According to PET-OMat-S (machine-learned potential), hafnium monosilicide (HfSi) (Cmmm) has a unit cell volume (4 atoms) of 71.12 Å³ and a volume per atom of 17.78 Å³. According to DFT-LDA, Heusler HfPd₂In has a volume of the unit cell of 267.4 Å³, a number of atoms in the cell of 16 and a volume per atom of 16.71 Å³. At the r²SCAN+D3(BJ) level, HfPt₂Se₃S₂Te (Cm) shows a cell volume of 409.6 Å³, a number of atoms in the cell of 18 and a volume per atom of 22.75 Å³. At the PET-OMat-S (machine-learned potential) level, potassium tetrabromopalladate(II) (K₂PdBr₄) (P4/mmm) shows a unit cell volume of 252.5 Å³, a number of formula units Z of 1 and a volume per atom of 36.07 Å³. At the DFT (PBEsol) level, Ti₃MoN₂ (Imm2) shows a unit cell volume (Z = 2) of 146.3 Å³. According to DFT (PBEsol), Ba2CoNiGa4 (P-1) has a cell volume V of 336.0 Å³ and a number of atoms in the cell of 16. According to DFT (PBEsol), Pd3Sn (Pmmn) has a conventional cell volume (Z = 2) of 125.4 Å³. According to SevenNet-0 (machine-learned potential), Ca2MgS3 (P-3m1) has a unit cell volume (Z = 1) of 128.6 Å³. At the r2SCAN meta-GGA level, Hf5Sn3N (P63/mcm) shows a conventional cell volume (Z = 2) of 343.8 Å³ and a volume per atom of 19.10 Å³. According to r2SCAN meta-GGA, CoTi4Se8 (C2/m) has a unit cell volume (26 atoms) of 532.0 Å³. At the MACE-MPA-0 (machine-learned potential) level, ScAlN₂ (I4₁/amd) shows a unit cell volume of 160.7 Å³ and a number of formula units Z of 4. At the DFT (PBEsol) level, ordered Ga₀.₅Al₀.₅As₀.₅Sb₀.₅ (Pmm2) shows a conventional cell volume (4 atoms) of 102.9 Å³ and a volume per atom of 25.73 Å³. At the PET-OMAD-S (machine-learned potential) level, ordered CdBe₂Se₁.₅Te₁.₅ (P3m1) shows a cell volume (12 atoms) of 275.6 Å³ and a volume per atom of 22.96 Å³. According to HSE12s, TiNiAgAl (F4̄3m) has a unit-cell volume of 229.9 Å³ and a number of atoms in the cell of 16. According to SevenNet-0 (machine-learned potential), Heusler MnCo2Sb (Fm-3m) has a unit cell volume of 216.9 Å³ and a number of formula units Z of 4. According to DFT (PBEsol), Hf₂Ge (I4/mcm) has a volume of the conventional unit cell of 225.4 Å³, a number of formula units Z of 4 and a volume per atom of 18.78 Å³.